DFT results

BiSb3Te6 (#160) by r2SCAN+rVV10 => cutoff MFP giving half of the total lattice thermal conductivity at 300 K by the BTE with the r2SCAN meta-GGA 14.7 nm, directionally averaged lattice thermal conductivity κl at 300 K for a monoisotopic composition (Peierls–Boltzmann equation, r2SCAN) 1.25 W/(m K), r2SCAN BTE 4ph share of heat-carrying phonon scattering at T = 300 K 9.0 %
Li4NpO5 (lithium neptunium oxide) (#87) by r2SCAN+rVV10 => cutoff MFP giving half of the total lattice thermal conductivity at 300 K by the BTE with the r2SCAN meta-GGA 28.7 nm, r2SCAN BTE 4ph share of heat-carrying phonon scattering at T = 300 K 9.2 %
Ag2FeSnSe4 (silver iron tin selenide) (#121) by DFT-r2SCAN => cutoff MFP giving half of the total lattice thermal conductivity at 300 K by the BTE with the r2SCAN meta-GGA 35.2 nm, r2SCAN BTE 4ph share of heat-carrying phonon scattering at T = 300 K 30.4 %